Computed values

r2SCAN meta-GGA predicts that amorphous Fe₀.₅₇Co₀.₃Ta₀.₁₃ (remark: a learned potential made the glass; some cells are partly ordered; this method failed its lab check) has a κ_lat at T = 300 K of 0.69 W/(m K).
r2SCAN meta-GGA gives amorphous Co₀.₆₃Zr₀.₁₄Y₀.₁₂Fe₀.₁₁ (remark: a learned potential made the glass; this method failed its lab check) a κ_lat at T = 300 K of 0.71 W/(m K).
r2SCAN meta-GGA predicts that amorphous Fe₀.₅₄Co₀.₁₈Ta₀.₁₈B₀.₁ (remark: a learned potential made the glass; this method failed its lab check) has a κ_lat at T = 300 K of 0.58 W/(m K).
r2SCAN meta-GGA predicts that amorphous Co₀.₅₁Fe₀.₂₉B₀.₂ (remark: a learned potential made the glass; this method failed its lab check) has a κ_lat at T = 300 K of 0.91 W/(m K).
r2SCAN meta-GGA gives amorphous Co₀.₃₅Fe₀.₃P₀.₂₃Si₀.₁₂ (remark: a learned potential made the glass; this method failed its lab check) a κ_lat at T = 300 K of 0.78 W/(m K).